Calculated properties

Ba6PtRu2O12Cl2 [P-3m1] was studied in r2SCAN, where its in-plane (ab) electron effective mass equals 2.8 m_e.
CaHfSi2O7 [C2] was studied in r2SCAN, where its electron effective mass me* at 16° from a equals 0.60 m_e, its electron effective mass along b equals 0.74 m_e and its electron effective mass in a direction tilted 16 degrees from the perpendicular to the ab plane equals 0.78 m_e.
KNaAl2H8 [R-3m] was studied in r2SCAN, where its in-plane (ab) electron effective mass equals 0.46 m_e and its me*[001] equals 1.2 m_e.
C12H8Br2N4Ni [P-1] was studied in r2SCAN+rVV10, where its electron effective mass me* at 2° from a equals 1.5 m_e, its effective electron mass at 15° to the [01−1] direction equals 7.9 m_e and its effective electron mass at 16° to the [1−1−1] direction equals 24 m_e.
Within r2SCAN+U, Ca2NiPoO6 [P2_1/c] is found to have an electron effective mass along b of 0.63 m_e, an electron effective mass in a direction tilted 5 degrees from the perpendicular to the ab plane of 0.77 m_e and an electron effective mass me* at 5° from a of 0.89 m_e.
C16H2Br2F10N4 [P-1] was studied in r2SCAN+rVV10, where its effective mass of electrons at an angle of 14° to the crystallographic b axis equals 8.1 m_e and its me* (15° from a*) equals 17 m_e.
Within r2SCAN+rVV10, Rb2Sc2As2O [I4/mmm] is found to have an in-plane (ab) electron effective mass of 0.21 m_e.
Er2PoS2 [Immm] was studied in r2SCAN+rVV10, where its me*[001] equals 0.44 m_e, its effective mass of electrons along the crystallographic a axis equals 0.75 m_e and its electron effective mass along b equals 0.92 m_e.
HeSiO2 [R-3c] was studied in r2SCAN, where its in-plane (ab) electron effective mass equals 0.83 m_e and its me*[001] equals 0.87 m_e.
Within r2SCAN, IrSiTe [P2_1/c] is found to have an electron effective mass me* at 21° from a of 0.89 m_e, an electron effective mass along b of 0.97 m_e and an electron effective mass in a direction tilted 21 degrees from the perpendicular to the ab plane of 1.4 m_e.
Na3In2RhO6 [C2/m] was studied in r2SCAN, where its electron effective mass along b equals 0.39 m_e, its electron effective mass me* at 6° from a equals 0.40 m_e and its electron effective mass in a direction tilted 6 degrees from the perpendicular to the ab plane equals 0.42 m_e.
C14H14F6N2O6S2 [P-1] was studied in r2SCAN+rVV10, where its electron effective mass in a direction tilted 14 degrees from the c axis equals 19 m_e.
Within r2SCAN+rVV10, Cs3AcV2S8 [P-3m1] is found to have an in-plane (ab) electron effective mass of 1.4 m_e and a me*[001] of 3.5 m_e.
Ge7Si25 [P1] was studied in r2SCAN, where its effective electron mass at 14° to the [1−10] direction equals 0.25 m_e, its electron effective mass me* at 13° from a equals 0.26 m_e and its out-of-plane (⊥ ab) electron effective mass m* equals 0.35 m_e.
SrIn2P2 [P63/mmc] was studied in r2SCAN+rVV10, where its in-plane (ab) electron effective mass equals 0.14 m_e and its me*[001] equals 0.095 m_e.
NaTl2PSe4 [I-42m] was studied in r2SCAN+rVV10, where its in-plane (ab) electron effective mass equals 0.79 m_e and its me*[001] equals 1.2 m_e.
CsSmP4O12 [P2_1/c] was studied in r2SCAN, where its electron effective mass in a direction tilted 5 degrees from the c axis equals 0.57 m_e, its electron effective mass along b equals 0.59 m_e and its me* (5° from a*) equals 0.62 m_e.
Within r2SCAN+rVV10, C14H12O6S3 [C2/c] is found to have an electron effective mass along b of 1.5 m_e, an electron effective mass in a direction tilted 2 degrees from the c axis of 2.2 m_e and a me* (2° from a*) of 41 m_e.
Within r2SCAN, ThZnAsN [R-3m] is found to have an in-plane (ab) electron effective mass of 0.66 m_e and a me*[001] of 0.33 m_e.
Within r2SCAN+rVV10, KAuPaTe3 [Cmcm] is found to have an effective mass of electrons along the crystallographic a axis of 2.6 m_e, an electron effective mass along b of 13 m_e and a me*[001] of 26 m_e.
CaLa2VO6 [R-3] was studied in r2SCAN+U, where its in-plane (ab) electron effective mass equals 9.1 m_e and its me*[001] equals 4.8 m_e.
Within r2SCAN, Mg2TaNi3Sb3 [Cc] is found to have an electron effective mass in a direction tilted 14 degrees from the c axis of 0.77 m_e, a me* (14° from a*) of 0.98 m_e and an electron effective mass along b of 1.0 m_e.
C6H18O8P2Zn [C2/c] was studied in r2SCAN+rVV10, where its electron effective mass along b equals 0.93 m_e, its electron effective mass in a direction tilted 3 degrees from the c axis equals 0.95 m_e and its me* (3° from a*) equals 7.5 m_e.
Ba2CrO4 [P2_1/c] was studied in r2SCAN+U, where its electron effective mass along b equals 1.4 m_e, its electron effective mass in a direction tilted 19 degrees from the perpendicular to the ab plane equals 1.4 m_e and its electron effective mass me* at 19° from a equals 2.5 m_e.
ZnFeRhO4 [Imma] was studied in r2SCAN+U, where its effective mass of electrons along the crystallographic a axis equals 1.1 m_e.
Ag2TiGeO5 [Cmc2_1] was studied in r2SCAN, where its me*[001] equals 0.38 m_e, its effective mass of electrons along the crystallographic a axis equals 0.49 m_e and its electron effective mass along b equals 0.54 m_e.
Ba3CeTh2P6 [C2/m] was studied in r2SCAN+rVV10, where its electron effective mass in a direction tilted 4 degrees from the perpendicular to the ab plane equals 0.95 m_e and its conduction-band effective mass normal to that direction equals 1.0 m_e.
Within r2SCAN, RbCaPbF7 [Cmcm] is found to have an effective mass of electrons along the crystallographic a axis of 0.83 m_e, a me*[001] of 1.0 m_e and an electron effective mass along b of 1.0 m_e.
Within r2SCAN+U, Ba3Fe3TaSi2O14 [P321] is found to have an in-plane (ab) electron effective mass of 15 m_e and a me*[001] of 9.8 m_e.
Within r2SCAN, Mg2SnTa2O8 [C2/c] is found to have an electron effective mass in a direction tilted 31 degrees from the perpendicular to the ab plane of 7.5 m_e, an effective electron mass at 17° to the [10−1] direction of 8.5 m_e and an electron effective mass along b of 11 m_e.
Within r2SCAN, Cs2Rb3PuO6 [C2/m] is found to have an effective electron mass at 6° to the [10−1] direction of 15 m_e, an electron effective mass along [101] of 26 m_e and an electron effective mass along b of 31 m_e.
Within r2SCAN+rVV10, Tl3AgI5 [P-62c] is found to have a me*[001] of 0.096 m_e.